First-principles data

formula & space group & case & method & surface electron affinity χ from a semilocal functional [eV] & semilocal ionisation potential IP = E$_{vac}$ − E$_{V}$ [eV] & measured \\
\hline
(010) wolframite-type scandium tantalate surface & - & - & r²SCAN & 2.71 & 7.36 & - \\
Ba3Sr4O7 & Immm & (107) surface & r2SCAN+rVV10 & 0.62 & 3.42 & - \\
(100) orthorhombic ordered Sc$_{0.5}$In$_{0.5}$N surface & Pmma, no. 51 & - & r²SCAN & 3.17 & 4.51 & - \\
rock-salt PbSe & Fm-3m & (100) surface & r2SCAN+rVV10 & 3.86 & 4.44 & PbSe (Fm-3m): surface electron affinity = 4.2 eV \\